crystal; symmetry; functional; result
Mn6NiPdN2; P4/mmm; r²SCAN; "magnitude of C_Q(N) 0.249 MHz; highest pure quadrupole resonance frequency of nitrogen 0.212 MHz"
Y16Mg3Pd4Al; R3m, No. 160; r²SCAN; "magnitude of C_Q(Al) 1.50 MHz; highest pure quadrupole resonance frequency of aluminum 0.449 MHz"
LaPd2Al9; I4_1/amd, No. 141; r²SCAN; "magnitude of C_Q(Pd) 31.1 MHz; highest pure quadrupole resonance frequency of palladium 9.30 MHz"
TiV2; I4/mmm, No. 139; r²SCAN; "magnitude of C_Q(V) 0.690 MHz; highest pure quadrupole resonance frequency of vanadium 0.147 MHz"
Na4Sc3CrSe8; R-3m, No. 166; r²SCAN; "magnitude of C_Q(Cr) 1.74 MHz; highest pure quadrupole resonance frequency of chromium 0.868 MHz"
CaCuGe3; I4mm, No. 107; r²SCAN; "magnitude of C_Q(Cu) 9.53 MHz; highest pure quadrupole resonance frequency of copper 4.77 MHz"
Ca2CuTaO6; P2_1/m, No. 11; r²SCAN; "magnitude of C_Q(Ta) 2070 MHz; highest pure quadrupole resonance frequency of tantalum 405 MHz"
LaBi2Cu2O4S2; I4/mmm, No. 139; r²SCAN+rVV10; "magnitude of C_Q(Bi) 201 MHz; highest pure quadrupole resonance frequency of bismuth 33.5 MHz; V_zz at the Cu nucleus 2.54 ×10²¹ V/m²; quadrupole asymmetry parameter for copper 0.00; magnitude of C_Q(Cu) 13.5 MHz; highest pure quadrupole resonance frequency of copper 6.77 MHz"